First-principles data

We ran r²SCAN on Zr6Co2Sn in Immm and found that its electrons per atom (filled shells, Sn 5p) is 3.1 and its band centre from the Fermi level (filled shells, Sn 5p) is -2.99 eV. We ran r2SCAN+rVV10 on monoclinic ordered Rb$_{1.5}$Na$_{0.5}$PuSe$_{3}$ in C2/m and found that its electrons per atom (filled shells, Rb 4p) is 6.0, its band centre from the valence band top (filled shells, Rb 4p) is -10.50 eV, its electrons per atom (filled shells, Pu 6d) is 2.4, its electrons per atom (filled shells, Pu 5f) is 5.1, its band centre from the valence band top (filled shells, Pu 5f) is -1.21 eV and its electrons per atom (filled shells, Se 4p) is 4.7. When AlGa$_{8}$Zn$_{5}$ in I$\bar{4}$ is calculated with r²SCAN, the electrons per atom (filled shells, Al 3p) is 1.9 and the band centre from the Fermi level (filled shells, Al 3p) is -4.37 eV. We ran r²SCAN on Ba3Ge2Si2 in C2/m and found that its electrons per atom (filled shells, Si 3p) is 3.2 and its band centre from the Fermi level (filled shells, Si 3p) is -3.10 eV. When As$_{3}$N$_{4}$U$_{4}$ in Amm2 is calculated with r²SCAN, the electrons per atom (filled shells, U 6d) is 2.0, the band centre from the Fermi level (filled shells, U 6d) is -4.09 eV, the electrons per atom (filled shells, U 5f) is 2.8, the band centre from the Fermi level (filled shells, U 5f) is -1.45 eV, the electrons per atom (filled shells, As 4s) is 1.5 and the band centre from the Fermi level (filled shells, As 4s) is -10.76 eV. We ran r²SCAN on Ge$_{2}$VZr$_{2}$ in P4/mbm and found that its electrons per atom (filled shells, Zr 4d) is 3.2, its band centre from the Fermi level (filled shells, Zr 4d) is -2.38 eV, its electrons per atom (filled shells, V 3d) is 3.8, its band centre from the Fermi level (filled shells, V 3d) is -1.55 eV, its electrons per atom (filled shells, Ge 4s) is 1.3 and its band centre from the Fermi level (filled shells, Ge 4s) is -9.45 eV. When Ca$_{6}$NZn$_{2}$ in Fm$\bar{3}$m is calculated with r²SCAN, the electrons per atom (filled shells, Zn 3d) is 10, the band centre from the Fermi level (filled shells, Zn 3d) is -6.91 eV, the electrons per atom (filled shells, N 2p) is 5.0 and the band centre from the Fermi level (filled shells, N 2p) is -3.02 eV. We ran r²SCAN on CsF$_{5}$S in P2$_{1}$/m and found that its electrons per atom (filled shells, Cs 5p) is 6.0, its band centre from the valence band top (filled shells, Cs 5p) is -5.57 eV, its electrons per atom (filled shells, S 3p) is 1.8, its band centre from the valence band top (filled shells, S 3p) is -6.23 eV, its electrons per atom (filled shells, F 2p) is 5.4 and its band centre from the valence band top (filled shells, F 2p) is -3.66 eV. When magnesium thioaluminate (MgAl$_{2}$S$_{4}$) in I$\bar{4}$ is calculated with r²SCAN, the electrons per atom (filled shells, Al 3p) is 1.6, the electrons per atom (filled shells, S 3p) is 4.9 and the band centre from the valence band top (filled shells, S 3p) is -1.76 eV. When In$_{2}$MgRh in Cmcm is calculated with r²SCAN, the electrons per atom (filled shells, Rh 4d) is 8.6, the band centre from the Fermi level (filled shells, Rh 4d) is -2.27 eV, the electrons per atom (filled shells, In 5s) is 1.2, the band centre from the Fermi level (filled shells, In 5s) is -5.89 eV, the electrons per atom (filled shells, In 5p) is 2.3 and the band centre from the Fermi level (filled shells, In 5p) is -3.27 eV. When Ag$_{3}$Cl$_{2}$CrF$_{6}$ in C2/m is calculated with r2SCAN+U, the electrons per atom (filled shells, Ag 4d) is 9.7, the band centre from the Fermi level (filled shells, Ag 4d) is -2.30 eV, the electrons per atom (filled shells, Cr 3d) is 3.7, the band centre from the Fermi level (filled shells, Cr 3d) is -3.06 eV, the electrons per atom (filled shells, Cl 3p) is 5.4 and the band centre from the Fermi level (filled shells, Cl 3p) is -3.02 eV. We ran r2SCAN+rVV10 on TlCdCl2F in P21/m and found that its electrons per atom (filled shells, Tl 6s) is 1.9, its band centre from the valence band top (filled shells, Tl 6s) is -2.19 eV, its electrons per atom (filled shells, Tl 6p) is 0.5, its band centre from the valence band top (filled shells, Tl 6p) is -2.29 eV, its electrons per atom (filled shells, Cd 4d) is 10 and its band centre from the valence band top (filled shells, Cd 4d) is -6.75 eV.